Calculated properties

With HSE06, we obtain for a Cl_{i} center in amorphous SiNO (atomic ratio Si:N:O = 40:40:20) (arithmetic mean over sites) (remark: this method missed its lab check in oxides; a learned potential made the glass; only 1 of 6 sites gave a value) a vertical trap level above the valence band edge for q = 0 → +1 of -0.82 eV, an Ec − E_vert(0→+1) of 5.53 eV, a vertical trap level above the valence band edge for q = -1 → 0 of 0.88 eV and an Ec − E_vert(-1→0) of 3.75 eV.